First-principles data

## MgVPt2 (space group P4/mmm)
r²SCAN results
interband ε2 (3 eV): 15
interband ε2 (5 eV): 8.8

## Pt2CuAl (space group P4/mmm)
r²SCAN results
interband ε2 (3 eV): 13
interband ε2 (5 eV): 5.7

## RhPd (space group P3m1)
r²SCAN results
interband ε2 (0.5 eV): 208
interband ε2 (0.75 eV): 132
interband ε2 (1 eV): 71
interband ε2 (1.25 eV): 50
interband ε2 (1.5 eV): 38
interband ε2 (2 eV): 25

## La3Ru2Sn3 (space group C2/m)
r²SCAN results
interband ε2 (0.5 eV): 53
interband ε2 (0.75 eV): 42
interband ε2 (1 eV): 34
interband ε2 (1.25 eV): 28
interband ε2 (1.5 eV): 27
interband ε2 (2 eV): 21

## Sr3Ag2Al9 (space group Immm)
r²SCAN results
interband ε2 (3 eV): 16
interband ε2 (5 eV): 3.9

## Yb3Co2H12 (space group P-3m1)
r²SCAN results
interband ε2 (0.5 eV): 19
interband ε2 (0.75 eV): 10
interband ε2 (1 eV): 6.2
interband ε2 (1.25 eV): 5.1
interband ε2 (1.5 eV): 3.2
interband ε2 (2 eV): 1.0

## MgIr2Al2 (space group P4/mbm)
r²SCAN results
interband ε2 (0.5 eV): 54
interband ε2 (0.75 eV): 50
interband ε2 (1 eV): 33
interband ε2 (1.25 eV): 26
interband ε2 (1.5 eV): 20
interband ε2 (2 eV): 14

## Ba4HfNb9O18 (space group P4/mmm)
r²SCAN results
interband ε2 (0.5 eV): 3.8
interband ε2 (0.75 eV): 4.3
interband ε2 (1 eV): 10
interband ε2 (1.25 eV): 7.6
interband ε2 (1.5 eV): 9.1
interband ε2 (2 eV): 8.6

## Ba2PdAu6Si (space group R-3m)
r²SCAN results
interband ε2 (0.5 eV): 47
interband ε2 (0.75 eV): 27
interband ε2 (1 eV): 22
interband ε2 (1.25 eV): 22
interband ε2 (1.5 eV): 19
interband ε2 (2 eV): 14

## Ta4NiGe (space group P4/mcc)
r²SCAN results
interband ε2 (0.5 eV): 61
interband ε2 (0.75 eV): 39
interband ε2 (1 eV): 38
interband ε2 (1.25 eV): 29
interband ε2 (1.5 eV): 32
interband ε2 (2 eV): 24

## MnNiPdPt (space group Pmmm)
r²SCAN results
interband ε2 (0.5 eV): 23
interband ε2 (0.75 eV): 33
interband ε2 (1 eV): 36
interband ε2 (1.25 eV): 29
interband ε2 (1.5 eV): 23
interband ε2 (2 eV): 23

## SrPt4Ga2 (space group P4_2/mnm)
r²SCAN results
interband ε2 (3 eV): 14
interband ε2 (5 eV): 5.0

## Ba3NiC4 (space group C2/m)
r²SCAN results
interband ε2 (0.5 eV): 14
interband ε2 (0.75 eV): 7.9
interband ε2 (1 eV): 8.7
interband ε2 (1.25 eV): 10
interband ε2 (1.5 eV): 9.1
interband ε2 (2 eV): 7.0

## TaVRuGa (space group F-43m)
r²SCAN results
interband ε2 (0.5 eV): 0.02
interband ε2 (0.75 eV): 0.01
interband ε2 (1 eV): 0.10
interband ε2 (1.25 eV): 1.4
interband ε2 (1.5 eV): 8.6
interband ε2 (2 eV): 27

## Mg5Au2Ga5 (space group C2/m)
r²SCAN results
interband ε2 (3 eV): 13
interband ε2 (5 eV): 3.0

## Cu2AgGa8 (space group C2/m)
r²SCAN results
interband ε2 (0.5 eV): 187
interband ε2 (0.75 eV): 117
interband ε2 (1 eV): 72
interband ε2 (1.25 eV): 51
interband ε2 (1.5 eV): 41
interband ε2 (2 eV): 28

## Ba2Mg3In5 (space group P-4m2)
r²SCAN results
interband ε2 (0.5 eV): 46
interband ε2 (0.75 eV): 29
interband ε2 (1 eV): 25
interband ε2 (1.25 eV): 23
interband ε2 (1.5 eV): 28
interband ε2 (2 eV): 21

## LaGa4 (space group I4/mmm)
r²SCAN results
interband ε2 (0.5 eV): 66
interband ε2 (0.75 eV): 55
interband ε2 (1 eV): 45
interband ε2 (1.25 eV): 45
interband ε2 (1.5 eV): 40
interband ε2 (2 eV): 28

## Sr2FeTiO6 (space group Fm-3m)
r2SCAN+U results
interband ε2 (0.5 eV): 19
interband ε2 (0.75 eV): 12
interband ε2 (1 eV): 1.6
interband ε2 (1.25 eV): 1.3
interband ε2 (1.5 eV): 1.3
interband ε2 (2 eV): 0.78

## Mg2ZrCu9 (space group R-3m)
r²SCAN results
interband ε2 (3 eV): 7.7
interband ε2 (5 eV): 5.7

## Ba3ZnIn (space group Cmcm)
r2SCAN+rVV10 results
interband ε2 (3 eV): 4.4
interband ε2 (5 eV): 3.4

## WCrMnAl (space group F-43m)
r²SCAN results
interband ε2 (0.5 eV): 18
interband ε2 (0.75 eV): 18
interband ε2 (1 eV): 11
interband ε2 (1.25 eV): 11
interband ε2 (1.5 eV): 17
interband ε2 (2 eV): 24

## ScHfZnGa (space group P4mm)
r²SCAN results
interband ε2 (0.5 eV): 43
interband ε2 (0.75 eV): 27
interband ε2 (1 eV): 21
interband ε2 (1.25 eV): 27
interband ε2 (1.5 eV): 38
interband ε2 (2 eV): 31

## HfPt5Zn4 (space group P4/mmm)
r²SCAN results
interband ε2 (0.5 eV): 74
interband ε2 (0.75 eV): 30
interband ε2 (1 eV): 19
interband ε2 (1.25 eV): 19
interband ε2 (1.5 eV): 23
interband ε2 (2 eV): 13